Computed values

| Formula | Space group | System | Method | Result |
|---|---|---|---|---|
| tetragonal Sr3YCu8O16 | P-4, tetragonal | double counting: following, bands: pbesol, kelvin: 600 | PBEsol+DMFT at 600 K | minimum of the magnetic-ion character at the VBM and at the CBM (DMFT, 0 if gapless or if the gap is set by a wide band) 0.00 % |
| monoclinic Co2P2O7 | P21/c, monoclinic | - | PBEsol+DMFT at 600 K | minimum of the magnetic-ion character at the VBM and at the CBM (DMFT, 0 if gapless or if the gap is set by a wide band) 83 % |
| tetragonal Mo2MnB2 | P4/mbm, tetragonal | j: 0.66, double counting: fixed, bands: r2scan, kelvin: 600 | r2SCAN+DMFT at 600 K with J = 0.66 eV and a fixed double counting | minimum of the magnetic-ion character at the VBM and at the CBM (DMFT, 0 if gapless or if the gap is set by a wide band) 0.00 % |
| tetragonal Fe2Rh | I4/mmm, tetragonal | double counting: fixed, bands: r2scan, kelvin: 600 | r2SCAN+DMFT at 600 K with a fixed double counting | minimum of the magnetic-ion character at the VBM and at the CBM (DMFT, 0 if gapless or if the gap is set by a wide band) 0.00 %; DMFT lasting moment m averaged over the Fe sites 2.41 Bohr magnetons |
| rhombohedral Na4PbTi3(CN2)8 | R-3m, rhombohedral | double counting: fixed, bands: r2scan, kelvin: 600 | r2SCAN+DMFT at 600 K with a fixed double counting | minimum of the magnetic-ion character at the VBM and at the CBM (DMFT, 0 if gapless or if the gap is set by a wide band) 0.00 % |
| tetragonal TiNb5Mn9Sn5 | I-4, tetragonal | double counting: fixed, bands: r2scan, kelvin: 600 | r2SCAN+DMFT at 600 K with a fixed double counting | minimum of the magnetic-ion character at the VBM and at the CBM (DMFT, 0 if gapless or if the gap is set by a wide band) 0.00 % |
| rhombohedral In2Zr3TiS8 | R-3m, rhombohedral | double counting: fixed, bands: pbesol, kelvin: 600 | PBEsol+DMFT at 600 K with a fixed double counting | minimum of the magnetic-ion character at the VBM and at the CBM (DMFT, 0 if gapless or if the gap is set by a wide band) 0.00 % |
| rhombohedral V3Mn4Ga | R-3m, rhombohedral | - | PBEsol+DMFT at 600 K with a fixed double counting | minimum of the magnetic-ion character at the VBM and at the CBM (DMFT, 0 if gapless or if the gap is set by a wide band) 0.00 % |